Sn2SiGeSe6 (space group R3); vdW-DF3-opt1; volume of the conventional unit cell (hexagonal axes, 30 atoms): 736.1 Å³
InAlN2 (space group Pmc21); r2SCAN; volume of the conventional unit cell (8 atoms): 102.2 Å³